r2SCAN+U gives SrV(BO3)2 (P-1) a bulk modulus of 119 GPa.